Simulation summary

At the r2SCAN meta-GGA level, NaSn2(PO4)3 (space group R-3c) shows a bulk over shear modulus of 1.98, a longitudinal sound speed of 7.21 km/s, a transverse sound speed of 3.96 km/s, a mean sound speed of 4.42 km/s, a Debye temperature of 554 K and a minimum lattice thermal conductivity of 1.5 W/(m K).

At the a dielectric-dependent hybrid with spin–orbit coupling level, the junction between β-(AlxGa1−x)2O3 (x = 0.125) and β-AlInxGa1−xO3 (x = 0.25), strained to β-Al0.25Ga1.75O3 (−201) shows an electron barrier from the first layer into the second of 0.449 eV, a calculated first layer's gap of 5.306 eV and a calculated second layer's gap of 5.776 eV.